Simulation summary

La4InSbS9 (space group P41212), on the r2SCAN structure by CAM-B3LYP => theoretical E_gap 6.00 eV; vs experimental value: optical gap 2.07 eV
Nb5Mo4 (space group I4/mmm) by DFT-r2SCAN => optical absorption per unit volume of a small spherical particle in water between 400 and 700 nm 11 μm²/μm³, optical absorption per unit volume of a small spherical particle in water between 700 and 1350 nm 3.8 μm²/μm³
Ag2Mn3(P2O7)2 (space group P-1) by r2SCAN+U => largest spin magnetic moment in an atom-centered sphere 4.28 μ_B
La₄Bi₂AsTe (space group P2/m, No. 10) by r2SCAN+rVV10 (remark: metallic, and in good metals electrons carry most of the heat) => B/G 1.76, longitudinal elastic wave velocity (vl) 3.81 km s⁻¹, shear sound velocity 2.17 km s⁻¹, mean sound speed 2.41 km s⁻¹, Debye temperature (ΘD) 222 K, minimum lattice thermal conductivity κ_min 0.43 W/(m K)
AuCuIn₂Te₄ (space group I4̄2m, No. 121) by DFT-HSE06 => formation enthalpy -0.38 eV/atom
InGa₃P₂Sb₂ (space group C2, No. 5) by PET-OMat-S (machine-learned potential) => mean atomic volume 26.4 Å³ per atom
RbGaO₂ (space group I4̄2d, No. 122) by DFT-r2SCAN => me* in the ab plane 0.38 m₀, electron effective mass along c 0.37 m₀
monoclinic Ga₂Se₃(010)/tetragonal CuGaS₂(110) by r2SCAN+rVV10 => ideal work of separation 1.26 J/m^2, shortest interfacial contact distance 2.27 Å, interfacial dipole shift -0.694 eV
ZrZn₂Ge₂ (space group Cmcm, No. 63) by DFT-r2SCAN => EFG Vzz (Zr) 0.84 ×10²¹ V/m², Zr-site field-gradient asymmetry parameter 0.14, absolute value of eQV_zz/h at the zirconium nucleus 3.57 MHz, maximum zirconium nuclear quadrupole resonance (NQR) frequency 1.07 MHz
Tb₃CrSe₆ (space group Pnnm, No. 58) by DFT-r2SCAN => number of electrons in occupied 5d states per Tb atom 1.9, number of electrons in occupied 3d states per Cr atom 4.7, mean energy of the filled chromium 3d states measured from the valence band edge -2.27 eV, number of electrons in occupied 4p states per Se atom 4.6, mean energy of the filled selenium 4p states measured from the valence band edge -2.75 eV
LiPaSb₂S₆ (space group R3, No. 146) by r2SCAN+rVV10 shifted to the HSE06 gap => RI (long-wavelength limit) 2.82, ε_inf 7.95, index of refraction n for 589 nm light 3.20, static electronic birefringence 0.050, double refraction for 589 nm light 0.106, direct absorption edge (α = 1 μm⁻¹) 2.36 eV
non-crystalline Se₃₃Ga₃₀Ge₂₅Te₁₂ by r2SCAN+rVV10 (remark: a learned potential made the glass) => phonon heat capacity Cv(500 K) in the harmonic approximation 0.304 J g⁻¹ K⁻¹, phonon heat capacity Cv(600 K) in the harmonic approximation 0.306 J g⁻¹ K⁻¹
SrHI (space group P4/nmm, No. 129), free carriers (electrons) by HSE06 with spin–orbit coupling => maximum power factor divided by relaxation time at 300 K with a Seebeck coefficient magnitude of at least 100 μV/K 7.0 ×10¹⁰ W/(m K² s)
Mo₂TeSe₂S (space group P3m1, No. 156) by r2SCAN+rVV10 => Mo–S nearest-neighbor distance 2.44 Å, Mo–Se nearest-neighbor distance 2.53 Å, Mo–Te nearest-neighbor distance 2.69 Å
AsI₂ (space group P1̄, No. 2) by M06-SX => theoretical E_gap 2.11 eV
LaC₂IO₆ (space group C2/c, No. 15) by DFT-r2SCAN => cv at 298 K 0.424 J g⁻¹ K⁻¹
LaRhPdSi₂ (space group I4̄m2, No. 119) by PBEsol+DMFT => largest lasting magnetic moment of any d shell in the paramagnetic regime 0.109 μ_B, largest unscreened (instantaneous) d-shell local moment 1.189 μ_B, mass enhancement factor 1.067
LaMgPt₄ (space group F4̄3m, No. 216) by DFT-r2SCAN => EFG Vzz (La) 0.00 ×10²¹ V/m², EFG Vzz (Mg) 0.00 ×10²¹ V/m²
Tb₃CuSnS₇ (space group P6₃, No. 173) by DFT-r2SCAN => square root of the c-axis mean-square displacement (MSD) of S at 298 K 0.102 Å, rms displacement of S perpendicular to c at 298 K 0.093 Å
FrTlNiF6 (space group Imma) by r2SCAN+U => mean atomic volume 17.8 Å³ per atom
Fe₅Al₄ (space group I4/mmm, No. 139) by DFT-r2SCAN => number of electrons in occupied 3d states per Fe atom 6.8, barycentre of the filled part of the Fe 3d band referenced to the Fermi energy -2.78 eV, number of electrons in occupied 3p states per Al atom 2.4, barycentre of the filled part of the Al 3p band referenced to the Fermi energy -4.20 eV
Ba₃SeO₆ (space group R3̄, No. 148), Cs replacing Ba (6-fold site), on 1 of 9 sublattice sites by PBEsol+D3(BJ) (remark: doubtful: it includes the strain energy of another functional's geometry) => energy of substitution 4.75 eV
C₁₄H₁₄CuN₂O₆ (space group P1̄, No. 2) by r2SCAN+rVV10 => hole effective mass along the a axis 1.4 m₀
N-Nb₂O₅, (001) plane strained biaxially by -3.6% by BEEF-vdW => hole conductivity effective mass (directional harmonic mean) 8.754 m₀
MnPuCl₅ (space group C2/c, No. 15) by r2SCAN+U+rVV10 => energy above the convex hull 125 meV per atom, density 3.74 g/cc, formation energy E_f calculated with spin–orbit coupling (SOC) -1.947 eV/atom
HfRu3Ga2 (space group P-3m1) by DFT-r2SCAN => optical absorption per unit volume of a small spherical particle in water between 400 and 700 nm 10 μm²/μm³, optical absorption per unit volume of a small spherical particle in water between 700 and 1350 nm 7.0 μm²/μm³
(100)-oriented Sr₄Ti₄O₁₁ surface (space group Amm2, No. 38), terminated by half a layer of Sr₂O, with O beneath by DFT-r2SCAN => outward relaxation of surface Sr atoms relative to the slab center -0.23 Å, outward relaxation of surface O atoms relative to the slab center 0.05 Å
La₂Ir₃Al₉ (space group Cmcm, No. 63) by DFT-r2SCAN => formation enthalpy -0.89 eV/atom
SnGe₄Si (space group P3m1, No. 156) by DFT-PBEsol => lowest optical-branch frequency at the BZ center (negative for an imaginary mode) 45.30 1/cm, average lattice thermal conductivity at 300 K 22.61 W/(m K), lattice thermal conductivity perpendicular to the c axis at 300 K 24.86 W/(m K), phonon thermal conductivity along the c-axis at 300 K 18.12 W/(m K), orientation-averaged phonon thermal conductivity at 300 K for isotopically pure material 24.96 W/(m K)
alpha-GaPO₄ (space group P3₁21, No. 152), F replacing O, Wyckoff position 6c at (0.13, 0.73, 0.8) by DD-RSH-CAM => (+/-) thermodynamic transition level above the valence band edge 6.74 eV, (+/-) thermodynamic transition level below the conduction band edge 2.79 eV
Zr₃Ti₃N (space group P1, No. 1), at 4.5 GPa by DFT-PBEsol => density of states within about 0.2 eV of the Fermi energy 1.073 states/eV per atom
Na2MgI4 (space group I4/mmm) by DFT-PBEsol => average electron effective mass 0.49 m₀